Crystal	Symmetry	Theory	Result
Ta6CN2	#162	DFT (PBEsol)	unit cell volume (Z = 1) 119.3 Å³
Hf2TaNi2Si3	#8	SevenNet-0 (machine-learned potential)	unit cell volume (32 atoms) 473.5 Å³
BaCu4N2	C2/m	DFT (r2SCAN)	volume of the conventional unit cell (42 atoms) 602.7 Å³
RbBaPbF5	#9	r2SCAN+U	unit-cell volume (Z = 4) 696.6 Å³; volume per atom 21.77 Å³
MgPbF6	#148	DFT (r2SCAN)	unit-cell volume (hexagonal axes, 24 atoms) 329.7 Å³
BaFe2ZrO6	P4/mmm	PET-OMat-S (machine-learned potential)	unit cell volume (10 atoms) 120.8 Å³
MnFe7N2	#139	MACE-MPA-0 (machine-learned potential)	volume of the conventional unit cell 213.8 Å³; number of atoms in the cell 20
NaSr2CBr	#99	PET-OMAD-S (machine-learned potential)	volume of the unit cell (5 atoms) 151.2 Å³
CsRbNiO2	#63	r2SCAN50	volume of the conventional unit cell 484.7 Å³; number of atoms in the cell 20; volume per atom 24.23 Å³
Ba4LaO5	#79	DFT (r2SCAN)	unit cell volume 405.7 Å³; number of atoms in the cell 20
Hf3VC4	#221	GAM	cell volume (Z = 1) 92.55 Å³
CoRh2Se4	Fd-3m	DFT (r2SCAN)	unit cell volume 1101 Å³; number of formula units Z 8
Al2Te5	#36	PET-OMAD-S+D3(BJ) (machine-learned potential)	volume of the conventional unit cell 805.9 Å³; number of formula units Z 4
InAlTe3	#160	r2SCAN+rVV10	unit cell volume (hexagonal axes, 15 atoms) 485.9 Å³
GaAlSb2	#160	DFT (PBEsol)	unit cell volume (hexagonal axes, 12 atoms) 346.1 Å³; volume per atom 28.84 Å³
YMo4N5	#13	DFT (r2SCAN)	cell volume V 243.6 Å³; number of formula units Z 2
Mg3SnSe2Te2	#123	DFT (PBEsol)	unit cell volume (8 atoms) 199.1 Å³; volume per atom 24.89 Å³
Dy2MgSe4	Fd-3m	DFT (r2SCAN)	unit cell volume (56 atoms) 1565 Å³
SrNb2Au2	#139	DFT (PBEsol)	unit cell volume 214.6 Å³; number of formula units Z 2; volume per atom 21.46 Å³
Zr3Fe4In	#12	DFT (PBEsol)	cell volume (Z = 2) 239.6 Å³; volume per atom 14.97 Å³
Ga2SbI	P3m1	rVV10	unit cell volume 570.0 Å³; number of atoms in the cell 16; volume per atom 35.62 Å³
InGa3Se3S	Pm	HSE06+D3	cell volume V 408.2 Å³; number of atoms in the cell 16
rock-salt ZnTe	Fm-3m	AM05	cell volume 181.8 Å³; number of formula units Z 4
Cu2HgSnSe2S2	#5	DFT (r2SCAN)	unit cell volume 367.2 Å³; number of atoms in the cell 16; volume per atom 22.95 Å³